Simulation summary

Task: estimate the PBE result for cubic PbTiO3 (space group Pm-3m, #221).
Answer: total magnetic moment per formula unit 0.00 μB

Task: estimate the r2SCAN result for Hf2Cr2Si2C (space group C2/m).
Answer: net magnetic moment 0.00 μB per formula unit

Task: estimate the mBEEF result for TiAgCl6 (space group P-1) (remark: other calculations of this phase find no net moment).
Answer: magnetic moment 1.00 μB per formula unit

Task: estimate the r2SCAN result for MnAl2Sn (space group Pmmn, #59).
Answer: net magnetic moment per formula unit 0.00 μB

Q: What does PBE give for BaMg2Pt (space group Cmcm)?
A: The magnetic moment is 0.00 μB per formula unit.

Task: estimate the PBE+U result for SrMn3Pt4O12 (space group Im-3) (remark: another spin order may be lower).
Answer: magnetic moment 4.92 μB/formula unit

Q: What does r2SCAN give for PbZr(PO4)2 (space group I-4m2, #119)?
A: The total spin moment is 0.00 μB per formula unit.

Task: estimate the r2SCAN result for Ba3Fe2Mn3O12 (space group P-62m, #189) (remark: another spin order may be lower).
Answer: net moment per formula unit 18.36 μB

Task: estimate the r2SCAN result for MgGaCrO4 (space group Imma, #74).
Answer: magnetic moment 0.00 μB/formula unit

Task: estimate the r2SCAN result for Mg36FeIr17 (space group P4/mmm, #123) (remark: the magnetic order is undecided).
Answer: total spin moment 0.00 μB/formula unit

Q: What does PBEsol give for Y5Hf3N8 (space group R-3m, #166)?
A: The total magnetic moment is 0.00 μB/formula unit.

Task: estimate the r2SCAN+rVV10 result for RbTl2CuCl5 (space group I4/mcm, #140).
Answer: net magnetic moment 1.0 μB per formula unit

Task: estimate the r2SCAN+rVV10 result for SrAu2S2 (space group I41/amd, #141).
Answer: magnetic moment 0.00 μB/formula unit

Task: estimate the r2SCAN result for KCuTe2 (space group P4/nmm, #129).
Answer: magnetic moment 0.00 μB/formula unit

Task: estimate the r2SCAN result for MoFePt2 (space group I4/mmm, #139).
Answer: total spin moment per formula unit 2.0 μB

Q: What does r2SCAN+D4 give for Cd3AsSe4Br (space group P63mc, #186)?
A: The net moment is 0.00 μB per formula unit.

Task: estimate the r2SCAN result for K3Mn2P2F (space group R-3m, #166).
Answer: magnetic moment 0.00 μB/formula unit

Task: estimate the rev-vdW-DF2 result for GeReS2Se2 (space group P3m1, #156) (remark: another spin order may be lower).
Answer: net magnetic moment 0.74 μB per formula unit

Task: estimate the r2SCAN result for LiLu2AgMg8S12 (space group F222, #22).
Answer: net magnetic moment per formula unit 0.00 μB

Q: What does r2SCAN+rVV10 give for LiGaH4 (space group P2/c)?
A: The magnetic moment is 0.00 μB per formula unit.

Q: What does r2SCAN give for ThCdGe (space group I4/mmm, #139)?
A: The net moment per formula unit is 0.00 μB.

Task: estimate the r2SCAN+rVV10 result for ZrVTe4 (space group P2/m).
Answer: net magnetic moment 0.00 μB/formula unit

Task: estimate the PBEsol result for W2MoO7F2 (space group C2/m, #12).
Answer: total spin moment 0.00 μB/formula unit

Task: estimate the r2SCAN result for Mg3GaN3 (space group R3m, #160).
Answer: total spin moment per formula unit 0.00 μB